Simulation summary

According to r2SCAN+rVV10, MgGa3Sb8O16N in P2 has a volume of the conventional unit cell (Z = 1) of 403.1 Å³. At the DFT-PBEsol level, rock-salt PbTe in Fm-3m shows a unit cell volume of 267.6 Å³ and a number of atoms in the cell of 8. According to r2SCAN+rVV10, Ga6PAs2Sb3 in Pm has a cell volume V (12 atoms) of 299.6 Å³. At the r2SCAN+U level, Ra2CeReO6 in Fm-3m shows a cell volume (40 atoms) of 630.0 Å³ and a volume per atom of 15.75 Å³. According to DFT-PBEsol, TiSiO4 (titanium orthosilicate) in P21/c has a unit cell volume of 108.7 Å³, a number of formula units Z of 2 and a volume per atom of 9.054 Å³. According to SevenNet-l3i5 (machine-learned potential), TaNbCN in P21/m has a unit cell volume of 89.80 Å³ and a number of atoms in the cell of 8. At the DFT-PBEsol level, Y3Sc2InN6 in C2/m shows a conventional cell volume (Z = 2) of 312.9 Å³. At the SevenNet-0 (machine-learned potential) level, LaHO2 in P21/m shows a volume of the conventional unit cell of 108.8 Å³, a number of formula units Z of 2 and a volume per atom of 13.61 Å³. According to r2SCAN+rVV10, CsKAgSb in P21/m has a volume of the conventional unit cell of 294.3 Å³ and a number of atoms in the cell of 8. At the HSEsol level, TiIrPt2 in P4/mmm shows a unit cell volume of 57.04 Å³ and a number of atoms in the cell of 4. At the DFT-PBEsol level, Na2RuBr6 in Fm-3m shows a cell volume V of 997.4 Å³, a number of formula units Z of 4 and a volume per atom of 27.70 Å³. At the DFT-PBEsol level, In2Ga3NAs4 in R3m shows a unit cell volume (hexagonal axes) of 665.4 Å³ and a number of atoms in the cell of 30. At the DFT-r2SCAN level, RbC in P-62m shows a unit cell volume of 329.1 Å³ and a number of atoms in the cell of 12. At the DFT-r2SCAN level, Mg16AgZn12 in Cm shows a unit cell volume of 1042 Å³ and a number of atoms in the cell of 58. According to SG4, La3Ru2Zn4 in C2/m has a unit cell volume (Z = 2) of 378.5 Å³ and a volume per atom of 21.03 Å³. According to r2SCAN+U, Sr3Nb2V2O12 in Amm2 has a conventional cell volume of 475.0 Å³ and a number of atoms in the cell of 38. At the HISS+SOC level, TiZn2Al in P4/mmm shows a volume of the unit cell (Z = 1) of 59.32 Å³. At the DFT-r2SCAN level, Pt4Sc3InO14 in R-3m shows a conventional cell volume (hexagonal axes, 66 atoms) of 727.3 Å³. According to PET-OMAD-S (machine-learned potential), hcp zinc in P63/mmc has a conventional cell volume (2 atoms) of 28.01 Å³. At the r2SCAN+D4 level, LiB in R-3m shows a volume of the conventional unit cell (hexagonal axes) of 130.8 Å³ and a number of formula units Z of 6. At the DFT (LDA) level, Ga4Sb3P in P-43m shows a volume of the unit cell (8 atoms) of 206.7 Å³. At the DFT-HSE06 level, YCuOTe in P4/nmm shows a cell volume of 149.3 Å³ and a number of atoms in the cell of 8. At the PBE+D3 level, cubic perovskite cesium lead bromide shows a volume of the conventional unit cell of 208.7 Å³ and a number of atoms in the cell of 5. According to DFT-r2SCAN, NaLaZr2O6 in Amm2 has a unit cell volume (20 atoms) of 281.2 Å³.